cesium tetraazidopalladate(II) (P2_1/c); r²SCAN; field gradient Vzz (Cs): 4.30 ×10²¹ V/m²; field gradient's asymmetry (Cs): 0.71; quadrupole coupling size (Cs): 0.357 MHz; highest NQR line (Cs): 0.072 MHz
C18H10S2 (P21/c); r2SCAN+rVV10; field gradient Vzz (S): -18.7 ×10²¹ V/m²; field gradient's asymmetry (S): 0.99; quadrupole coupling size (S): 31.4 MHz; highest NQR line (S): 18.1 MHz
Nb6Ir7Al16 (Fm-3m); r²SCAN; field gradient Vzz (Nb): 7.21 ×10²¹ V/m²; field gradient's asymmetry (Nb): 0.00; quadrupole coupling size (Nb): 55.8 MHz; highest NQR line (Nb): 9.30 MHz
Ca11InSb9 (Iba2); r2SCAN+rVV10; field gradient Vzz (In): -6.91 ×10²¹ V/m²; field gradient's asymmetry (In): 0.67; quadrupole coupling size (In): 129 MHz; highest NQR line (In): 20.7 MHz
SnNTe (P2_1/c); r2SCAN+rVV10; field gradient Vzz (Sn): -5.64 ×10²¹ V/m²; field gradient's asymmetry (Sn): 0.04; field gradient Vzz (N): -11.3 ×10²¹ V/m²; field gradient's asymmetry (N): 0.02; quadrupole coupling size (N): 5.59 MHz; highest NQR line (N): 4.22 MHz
PrIrP (I4_1md); r²SCAN; field gradient Vzz (P): -0.59 ×10²¹ V/m²
Mg6InGa5 (Immm); r²SCAN; field gradient Vzz (In): -3.48 ×10²¹ V/m²; field gradient's asymmetry (In): 0.18; quadrupole coupling size (In): 64.9 MHz; highest NQR line (In): 10.8 MHz
orthorhombic Tb2TiO5; r²SCAN; field gradient Vzz (Ti): -4.81 ×10²¹ V/m²; field gradient's asymmetry (Ti): 0.01; quadrupole coupling size (Ti): 28.7 MHz; highest NQR line (Ti): 6.15 MHz
C9H16B9CoP2 (P-1); r2SCAN+rVV10; field gradient Vzz (Co): 12.5 ×10²¹ V/m²; field gradient's asymmetry (Co): 0.36; quadrupole coupling size (Co): 127 MHz; highest NQR line (Co): 26.8 MHz
PdAlF6 (P-1); r²SCAN; field gradient Vzz (Al): -2.25 ×10²¹ V/m²; field gradient's asymmetry (Al): 0.08; quadrupole coupling size (Al): 7.99 MHz; highest NQR line (Al): 2.39 MHz
Mn2SnS4 (P2/m); r²SCAN; field gradient Vzz (Sn): 2.59 ×10²¹ V/m²; field gradient's asymmetry (Sn): 0.68
YIrZn (Cmcm); r²SCAN; field gradient Vzz (Y): 6.87 ×10²¹ V/m²; field gradient's asymmetry (Y): 0.26; field gradient Vzz (Zn): 9.24 ×10²¹ V/m²; field gradient's asymmetry (Zn): 0.22; quadrupole coupling size (Zn): 27.3 MHz; highest NQR line (Zn): 8.10 MHz